{"formula": "Pt3Zr3Ge2C", "sg": "I-4m2", "xc": "PET-OMAD-S (machine-learned potential)", "elastic constant C11 [GPa]": 206.0, "elastic constant C12 [GPa]": 108.5, "elastic constant C13 [GPa]": 146.7, "elastic constant C33 [GPa]": 184.1, "elastic constant C44 [GPa]": -26.32}
{"formula": "Ir2MgGe", "sg": "Cmcm", "xc": "r²SCAN", "reflectance (450 nm) [%]": 50, "reflectance (550 nm) [%]": 52, "reflectance (633 nm) [%]": 54, "reflectance (650 nm) [%]": 54}
{"formula": "ordered CuIn0.5Al0.5O2", "sg": "P2/m", "case": "at 4.5 GPa", "xc": "PBEsol", "remark": "without LO-TO splitting", "top optical phonon [cm⁻¹]": 726}
{"formula": "Zn3Se2S", "sg": "Cc", "xc": "r2SCAN+rVV10", "volume [Å³ per atom]": 21.4}
{"formula": "CoNdSb2", "sg": "P4/nmm", "xc": "r²SCAN", "bulk modulus [GPa]": 74}
{"formula": "In4Ag2Ba3", "sg": "C2/m", "xc": "r²SCAN", "states at the Fermi level [per eV per atom]": 0.68}
{"formula": "IrFeBiO6", "sg": "P-31c", "case": "(0001) facet, terminated by half a plane of Fe, with 3 O beneath", "xc": "r²SCAN", "outer atoms move out from slab middle (Fe) [Å]": -1.48}
{"formula": "NbCrSi", "sg": "P-62m", "xc": "r2SCAN+SOC", "orbital moments (spins along a, Nb) [μB]": -0.005}
{"formula": "ordered KAu2As0.5P0.5", "sg": "P1", "xc": "HLE17", "theoretical band gap [eV]": 1.06}
{"formula": "full-Heusler SnFeCo2", "xc": "r2SCAN+SOC", "orbital moments (spins along a, Co) [μB]": 0.048, "orbital moments (spins along a, Fe) [μB]": 0.046}
{"formula": "C23H15NO", "sg": "P-1", "xc": "HSE06", "theoretical band gap [eV]": 1.94}
{"formula": "ordered Ba0.5Sr0.5TiN2", "sg": "P4mm", "case": "at a temperature of 600 K", "xc": "r²SCAN", "frequency below which heat is carried (50%) [cm-1]": 80, "frequency below which heat is carried (90%) [cm-1]": 509}